At the rVV10 level, C<sub>10</sub>H<sub>8</sub>BI<sub>2</sub>N<sub>2</sub> (P-1) shows a volume of the unit cell (Z = 2) of 582.9 Å³ and a volume per atom of 12.67 Å³.
According to r2SCAN, Ge2N2O (Imm2) has a cell volume V of 138.2 Å³ and a number of formula units Z of 2.
At the GFN1-xTB (tight binding) level, Ti<sub>3</sub>VMoC<sub>5</sub> (Cm) shows a cell volume V of 187.9 Å³, a number of atoms in the cell of 20 and a volume per atom of 9.393 Å³.
According to r2SCAN, LiZrPd<sub>6</sub> (P4/mmm) has a volume of the unit cell of 122.4 Å³ and a number of formula units Z of 1.